{"compound": "BiO2", "space_group": "No. 136", "method": "r2SCAN meta-GGA", "least plasma energy over polarisations [eV]": 3.62, "ratio of the second-greatest to the greatest of the three principal plasma energies": 1, "share of sunlight that a flat surface absorbs [%]": 65, "transmittance of daylight through a film 10 nm thick [%]": 86, "plasmonic quality −ε1/ε2 at 633 nm": 0.00, "reflectance at 633 nm [%]": 7}
{"compound": "Cu5S2Cl3", "space_group": "No. 5", "method": "r2SCAN meta-GGA", "least plasma energy over polarisations [eV]": 1.66, "ratio of the second-greatest to the greatest of the three principal plasma energies": 0.70, "share of sunlight that a flat surface absorbs [%]": 70, "transmittance of daylight through a film 200 nm thick [%]": 9, "plasmonic quality −ε1/ε2 at 555 nm": 0.00, "reflectance at 555 nm [%]": 12}
{"compound": "LaNiO3", "space_group": "No. 167", "system": "wavelength: 555, thickness: 200", "method": "DFT (PBEsol)", "least plasma energy over polarisations [eV]": 3.63, "ratio of the second-greatest to the greatest of the three principal plasma energies": 1, "reflectance at 555 nm [%]": 35, "plasmonic quality −ε1/ε2 at 555 nm": 0.29, "lightness L*": 64, "redness a*": 2}
{"compound": "Ba2CuTe4", "space_group": "P-4m2", "system": "wavelength: 633, thickness: 10", "method": "r2SCAN meta-GGA", "least plasma energy over polarisations [eV]": 0.88, "ratio of the second-greatest to the greatest of the three principal plasma energies": 1, "width of the clear window above the lowest plasmon [eV]": 0.00, "reflectance at 633 nm [%]": 46, "plasmonic quality −ε1/ε2 at 633 nm": 0.00, "lightness L*": 55}